First-principles data

Ag2CdSiTe3S (space group #8) by r²SCAN and r²SCAN+rVV10 => high-frequency relative permittivity 8.40, ionic part of the relative permittivity 2.81, refr. index 2.90, n_max − n_min 0.150, sub-bandgap reflectance 0.237, electronic part of the polarisability (αel) 38.6 Å³ per formula unit
Ca2LaCu2Zn2Si4 (space group #71) by r2SCAN meta-GGA => maximum ρλ over the transport axes 54.5 ×10⁻¹⁶ Ω m²
CuBS2 (space group #4) by r2SCAN meta-GGA => effective mass of electrons 0.93 m₀
Li3CuB3O7 (space group #2) by r²SCAN shifted to the HSE06 gap => static refractive index n(0) 1.62, high-frequency relative permittivity 2.61, real refractive index (589 nm) 1.63, Δn (long-wavelength limit) 0.157, birefringence at 589 nm 0.168, reciprocal dispersive power 48
PbNb2O6 (lead metaniobate) (space group #12) by DFT (PBEsol) => lowest optical-branch frequency at the BZ center (negative for an imaginary mode) 55.84 cm⁻¹, ε∞ (isotropic average) 5.266, n_avg (long-wavelength limit, mean over directions) 2.295; vs expt.: PbNb2O6 (changbaiite (trigonal), R3m): refractive index 2.476 (at 589 nm, in the basal plane)
Pm-3m NdZn(111) on R-3m LiRhO2(0001) by r²SCAN+rVV10 (remark: this method failed a lab check: work of separation) => work of separation per unit area 1.73 J/m2
monoclinic hafnia (space group #14), Ca–W defect pair (Ca_{Hf}–W_{Hf}) by HSE06 hybrid DFT (remark: some electrons of W_Hf(-3) may be the host's own) => E_bind (positive = bound) for n-type limit, EF = Ec -0.62 eV
Li2VO(P2O7) (space group P21/c) by r²SCAN+U => hull distance 33 meV atom⁻¹, crystal density 2.97 g/cm^3
TaPd12In3 (space group #123) by r2SCAN meta-GGA => formation energy from the elements -0.5 eV/atom
Cu2Al2Se3S (space group C2), electrons by HSE06 + SOC => maximum PF/τ at room temperature 3.2 ×10¹⁰ W/(m K² s), maximum PF/τ at 600 K 13 ×10¹⁰ W/(m K² s), maximum PF/τ at 900 K 28 ×10¹⁰ W/(m K² s)
melt-quenched amorphous (Al2O3)0.418(HfO2)0.582 by r²SCAN+rVV10 (remark: a learned potential made the glass; this method failed its lab check; its conductivities tend to be low) => κAF(100 K) 0.382 W m⁻¹ K⁻¹, κAF(150 K) 0.583 W m⁻¹ K⁻¹, κAF(200 K) 0.747 W m⁻¹ K⁻¹, κAF(250 K) 0.871 W m⁻¹ K⁻¹, κAF(400 K) 1.08 W m⁻¹ K⁻¹, κAF(500 K) 1.15 W m⁻¹ K⁻¹
Ti5ZnSb2 (space group #140), (110) facet, sites: 1 by RPA, on RPBE's structures => CO adsorption energy E_ads calculated within the random-phase approximation (RPA) -3.26 eV
Y2IrPt3Si4 (space group #115) by r2SCAN meta-GGA => G 71.8 GPa, Young's modulus 190 GPa, ν 0.32, crystal density 10.5 g/cm^3, B 178 GPa, universal anisotropic index 0.21
Y3Pd2Ga7 (space group #65) by r2SCAN meta-GGA => DOS at EF 0.40 per eV per atom
body-centered cubic tin, at a pressure of 3 GPa by DFT-LDA => electronic density of states near the Fermi level (within about 0.2 eV) 0.564 states/eV per atom, Fermi velocity averaged over the Fermi surface 15.02 10⁵ m/s
K2NaIrF6 (space group #225), 193Ir Mössbauer parameters by r2SCAN meta-GGA => isomer shift (IS) at the Ir site relative to Ir metal -3.01 mm/s, Ir quadrupole splitting 0.00 mm/s
RbAsTe2 (space group #1) by r²SCAN+rVV10 => hull distance 66 meV atom⁻¹, crystal binding energy relative to isolated atoms 2.71 eV/atom, crystal density 4.62 g/cm^3, formation energy per atom including spin-orbit coupling -0.484 eV/atom
Tl2Zn3TcF12 (space group #166) by r2SCAN meta-GGA => hull distance 46 meV atom⁻¹, crystal binding energy relative to isolated atoms 3.83 eV/atom, crystal density 5.36 g/cm^3, formation energy per atom including spin-orbit coupling -2.394 eV/atom
Y2ZnSe4 (space group Fd-3m), Se vacancy, in the growth that favours it most by r²SCAN+rVV10 with HSE06 band edges (remark: further charges may be stable) => formation energy in the +2 charge state with the Fermi level at the valence band maximum -0.46 eV, formation energy in the +1 charge state with the Fermi level at the valence band maximum 0.54 eV, formation energy in the 0 charge state with the Fermi level at the valence band maximum 1.59 eV
CoNi3 (space group #139) by r2SCAN meta-GGA => crystal density 9.212 g/cm^3, average nearest-neighbor distance 2.451 Å, lattice constant a 3.465 Å, unit-cell edge length c 14.11 Å, mean distance between the cobalt site and the 12 closest atoms 2.465 Å
In2AlCrSe6 (space group #15) by r2SCAN meta-GGA => ⟨q_Bader⟩(In) 1.17 e, ⟨q_Bader⟩(Al) 2.23 e, ⟨q_Bader⟩(Cr) 1.28 e, ⟨q_Bader⟩(Se) -0.97 e
Li2CeO3 (space group Cmmm) by r2SCAN meta-GGA => zz component of the Li electric-field-gradient tensor in its principal axis system 0.172 ×10²¹ V/m², Li quadrupolar asymmetry parameter ηQ 0.90, size of the Li NMR quadrupolar coupling CQ 0.167 MHz, position of the highest-frequency peak in the lithium NQR spectrum 0.094 MHz, zz component of the Ce electric-field-gradient tensor in its principal axis system -20.0 ×10²¹ V/m², Ce quadrupolar asymmetry parameter ηQ 0.93
KNa2P3O9 (space group #2) by r2SCAN meta-GGA => frequency of the strongest IR mode 1297 cm⁻¹, IR intensity of the most intense mode 1134 km/mol, total integrated IR intensity 6915 km/mol, highest polar LO phonon frequency 1352 cm⁻¹
CoCuAl2 (space group #123) by DFT (PBEsol) => bulk modulus B0 163 GPa